Computed values

We ran DFT-r2SCAN on Bi$_{3}$ScMo$_{2}$O$_{12}$ (space group No. 15) and found that its energy above the ground-state hull is 0.0 meV/atom, its cohesive energy (E$_{coh}$) is 5.22 eV per atom, its density is 6.89 g/cm3 and its ΔH$_{f}$ (incl. SOC) is -2.011 eV per atom.
When RbPbInTe$_{3}$ (space group No. 63) is calculated with r2SCAN+rVV10, the energy above the ground-state hull is 36 meV/atom, the cohesive energy (E$_{coh}$) is 3.07 eV per atom, the density is 5.83 g/cm3 and the ΔH$_{f}$ (incl. SOC) is -0.688 eV per atom.
When CaLuGaO$_{4}$ (space group No. 62) is calculated with DFT-r2SCAN, the energy above the ground-state hull is 0.0 meV/atom, the cohesive energy (E$_{coh}$) is 6.03 eV per atom and the density is 6.08 g/cm3.